DFT results

1. Mo2WSn6 [C222]: r2SCAN meta-GGA unit cell volume (Z = 2) 350.1 Å³, volume per atom 19.45 Å³
2. Cd₃Hg₂Se₂S₃ [No. 44]: PET-MAD-S 1.6 (machine-learned potential) unit cell volume (20 atoms) 540.6 Å³
3. cubic perovskite LiTaO₃: r2SCAN meta-GGA unit cell volume (Z = 1) 60.73 Å³, volume per atom 12.15 Å³
4. SrMg₂S₃ [No. 164]: PET-MAD-S 1.6 (machine-learned potential) unit cell volume 124.0 Å³, number of atoms in the cell 6
5. Cu₃VSe₄ [No. 215]: r2SCAN meta-GGA unit cell volume 174.0 Å³, number of atoms in the cell 8
6. CsHgSb [No. 194]: GGA-PBEsol unit cell volume (Z = 2) 235.1 Å³
7. ZrRuRhGa [F-43m]: r2SCAN meta-GGA unit cell volume 245.8 Å³, number of formula units Z 4, volume per atom 15.37 Å³
8. PdZn2 [Cmm2]: r2SCAN meta-GGA unit cell volume (48 atoms) 671.0 Å³